Crystal & Symmetry & Method & Result \\
\hline
Ag1 Pd7 Pt4 & P-3m1, #164 & DFT (r2SCAN) & volume of the conventional unit cell (Z = 1) 182.4 Å³ \\
Ce1 Ge1 Zn1 & P6$_{3}$/mmc, #194 & DFT (r2SCAN) & volume of the conventional unit cell 267.5 Å³; number of formula units Z 4 \\
As1 Mg1 Ni1 & F-43m, #216 & PET-OMAD-S (machine-learned potential) & volume of the conventional unit cell (12 atoms) 187.9 Å³ \\
Ca1 Mg1 N4 Sr2 Zn2 & Amm2, #38 & DFT (r2SCAN) & volume of the conventional unit cell (20 atoms) 338.1 Å³ \\